With SCAN, we obtain for ordered Sr0.5Ca0.5RuO3 (I-42m, tetragonal) (remark: doubtful: it includes the strain energy of another functional's geometry) a formation energy per atom of -2.03 eV per atom. Measurements on As (yellow) find a formation enthalpy of 14.6 kJ/mol (relative to gray arsenic). With r2SCAN+rVV10, we obtain for As (P3m1, trigonal) a formation energy per atom of 0.11 eV per atom. Calculations on Cr5Cs12O16F7 (R3, rhombohedral) with r2SCAN+U yield a formation energy per atom of -2.35 eV per atom. Calculations on Si2O7B2 (Cc, monoclinic) with r2SCAN meta-GGA yield a formation energy per atom of -2.75 eV per atom. Calculations on vacancy-ordered double perovskite Rb2PdBr6 (Fm-3m) with r2SCAN+rVV10 yield a formation energy per atom of -1.15 eV per atom. Calculations on PdLi2Sb (F-43m, cubic) with r2SCAN meta-GGA yield a formation energy per atom of -0.69 eV per atom. With WC, we obtain for Ba2PI (R-3m) (remark: doubtful: it includes the strain energy of another functional's geometry) a formation energy per atom of -1.53 eV per atom. With r2SCAN+U, we obtain for Mo5Li4O10 (P-1, triclinic) a formation energy per atom of -2.01 eV per atom. With HSE06 hybrid DFT, we obtain for ordered Mg0.5Zn0.5O (R-3m, rhombohedral) a formation energy per atom of -2.11 eV per atom. With r2SCAN meta-GGA, we obtain for CuSrP (P4/nmm, tetragonal) a formation energy per atom of -0.79 eV per atom. With r2SCAN meta-GGA, we obtain for AlCaLiN2 (P2_1/c, monoclinic) a formation energy per atom of -1.23 eV per atom. With HSE06 hybrid DFT, we obtain for VAl2O4 (Imma, orthorhombic) a formation energy per atom of -2.93 eV per atom. Calculations on Pt3Hf2Sc3 (P6_3/mcm, hexagonal) with r2SCAN meta-GGA yield a formation energy per atom of -1.02 eV per atom. With DFT (PBEsol), we obtain for Al3PAsSb (Imm2) a formation energy per atom of -0.33 eV per atom. With r2SCAN meta-GGA, we obtain for Ir3Zr5Sc2 (P4/mbm, tetragonal) a formation energy per atom of -0.67 eV per atom. Calculations on CdSrO2 (R-3m, rhombohedral) with HSE06 hybrid DFT yield a formation energy per atom of -1.88 eV per atom. With r2SCAN meta-GGA, we obtain for Ag2AsCl5 (P-1, triclinic) a formation energy per atom of -0.70 eV per atom. As measured, LiHS (phase not stated) has a formation enthalpy of -254.4 kJ/mol. With r2SCAN meta-GGA, we obtain for LiHS (Ama2, orthorhombic) a formation energy per atom of -0.87 eV per atom. Calculations on OsB2 (R-3m, rhombohedral) with r2SCAN meta-GGA yield a formation energy per atom of -0.14 eV per atom. Calculations on Cu2YLiP2 (P-3m1, trigonal) with DFT (PBEsol) yield a formation energy per atom of -0.86 eV per atom. Calculations on ordered Na0.75Li1.25FeO3 (C2/m, monoclinic) with r2SCAN+U yield a formation energy per atom of -1.78 eV per atom. Calculations on BiPb2PtK (Cmcm, orthorhombic) (no spin) with r2SCAN meta-GGA yield a formation energy per atom of -0.30 eV per atom. Calculations on PtSbSe (P213) with r2SCAN meta-GGA yield a formation energy per atom of -0.47 eV per atom. With DFT (PBE), we obtain for Os2P (Fm-3m, cubic) a formation energy per atom of 0.16 eV per atom. With r2SCAN meta-GGA, we obtain for ThSmN2Cl (P3m1, trigonal) a formation energy per atom of -2.14 eV per atom. With r2SCANh, we obtain for Ti2Lu5LiO12 (Cc, monoclinic) a formation energy per atom of -3.59 eV per atom. With r2SCAN+rVV10, we obtain for Cd2Tl2TeO6 (C2/m, monoclinic) a formation energy per atom of -1.16 eV per atom. With PET-MAD-S 1.6 (machine-learned potential), we obtain for In2Sr (P6_3/mmc, hexagonal) a formation energy per atom of -0.62 eV per atom. Calculations on BeLiAs (P4/nmm, tetragonal) with r2SCAN+rVV10 yield a formation energy per atom of -0.58 eV per atom. With r2SCAN meta-GGA, we obtain for SrCuSi (P-6m2) a formation energy per atom of -0.38 eV per atom. With r2SCAN meta-GGA, we obtain for ZrAlO2N (R3m, rhombohedral) a formation energy per atom of -2.69 eV per atom. With r2SCAN+rVV10, we obtain for YTeSeS (Cmcm, orthorhombic) a formation energy per atom of -1.43 eV per atom.